low quartz (silicon(IV) oxide), Ge–O defect pair (Ge_Si–Oᵢ); HSE06 hybrid DFT; total magnetisation (charge state +2) 2 μ_B; total magnetisation (charge state +1) 1 μ_B; total magnetisation (charge state 0) 0 μ_B
zinc-blende SiGe (F-43m), B on Si's site next to interstitial O, an ordered alloy; HSE06 hybrid DFT; total magnetisation (charge state -1) 0 μ_B